Simulation summary

[r²SCAN] pyrochlore Lu2Ti2O7 (Fd-3m): average Lu Bader charge = 2.25 e, average Ti Bader charge = 2.39 e, average O Bader charge = -1.33 e
[r2SCAN with spin–orbit coupling] monoclinic Sr2Cu2ZrS5 (C2/m): spin splitting of the valence band = 0.00 meV, k-linear spin-splitting coefficient of the valence band = 0.00 eV Å, magnitude of the conduction-band spin splitting = 0.00 meV, k-linear conduction-band spin-splitting coefficient = 0.00 eV Å